Calculated properties

Calculations on Ba3Ti2O7 in #44 with DFT-r2SCAN yield a cell volume of 344.2 Å³, a number of formula units Z of 2 and a volume per atom of 14.34 Å³. Calculations on Al3Te2Se in #12 with DFT (LDA) yield a cell volume of 269.6 Å³ and a number of formula units Z of 2. Calculations on Ca3GeSe2S2 in #8 with r2SCAN+rVV10 yield a cell volume (Z = 2) of 385.1 Å³ and a volume per atom of 24.07 Å³. With DFT-r2SCAN, we obtain for Hf9C2N8 in #2 a cell volume (19 atoms) of 232.9 Å³ and a volume per atom of 12.26 Å³. Calculations on ZrNbN2 in Pmma with MS-B86bl yield a cell volume of 90.63 Å³ and a number of atoms in the cell of 8. With DFT-r2SCAN, we obtain for CeMo2Si2C in P4/mmm a cell volume of 95.34 Å³, a number of formula units Z of 1 and a volume per atom of 15.89 Å³. With DFT-PBEsol, we obtain for YbH2O2Cl in #11 a cell volume of 136.1 Å³, a number of formula units Z of 2 and a volume per atom of 11.34 Å³. With DFT-r2SCAN, we obtain for Fe3Sb in Pmmn a cell volume (Z = 2) of 135.7 Å³. Calculations on Pb2LaNbO6 in #25 with DFT-PBEsol yield a cell volume of 171.5 Å³, a number of atoms in the cell of 10 and a volume per atom of 17.15 Å³. With r2SCAN+rVV10, we obtain for Y7Ni4Sb3Te6 in #157 a cell volume (20 atoms) of 546.8 Å³. With DFT-r2SCAN, we obtain for TlAgS in #62 a cell volume of 291.8 Å³, a number of formula units Z of 4 and a volume per atom of 24.32 Å³. With MACE-MPA-0 (machine-learned potential), we obtain for CrSi2 in P6422 a cell volume (9 atoms) of 107.1 Å³. Calculations on Al2MoO6 in #136 with DFT-r2SCAN yield a cell volume of 172.4 Å³ and a number of formula units Z of 2. With rev-vdW-DF2, we obtain for CH3Cl in #14 a cell volume of 253.4 Å³ and a number of atoms in the cell of 20. With EAM (force field), we obtain for Pd5Ag in #123 a cell volume (Z = 1) of 90.43 Å³. Calculations on beta-vanadyl phosphate with DFT-r2SCAN yield a cell volume (Z = 4) of 333.2 Å³. With DFT-r2SCAN, we obtain for CaAsP2 in #2 a cell volume of 170.3 Å³ and a number of formula units Z of 2. Calculations on SnGeS4 in #7 with DFT-r2SCAN yield a cell volume of 314.3 Å³ and a number of formula units Z of 2. With PET-OMat-S (machine-learned potential), we obtain for Zr3In2Ga in #123 a cell volume (Z = 1) of 126.5 Å³. With DFT-r2SCAN, we obtain for hafnium germanate (HfGeO4) in #125 a cell volume of 122.2 Å³ and a number of formula units Z of 2. Calculations on YZn3C2 in #191 with DFT-PBE yield a cell volume (6 atoms) of 79.25 Å³. With DFT-PBEsol, we obtain for TaZr2NbSi4 in #47 a cell volume of 131.6 Å³ and a number of atoms in the cell of 8. Calculations on Gd3YO6 in #148 with DFT-r2SCAN yield a cell volume (hexagonal axes) of 934.8 Å³ and a number of atoms in the cell of 60. With DFT-PBEsol, we obtain for beta-tin germanium in #141 a cell volume of 73.60 Å³ and a number of atoms in the cell of 4.